Task: estimate the r2SCAN result for cubic FrCaH3 (Pm-3m) (at a temperature of 300 K).
Answer: phonon frequency below which 50% of the heat is carried 46 cm^-1 and phonon frequency below which 90% of the heat is carried 163 cm^-1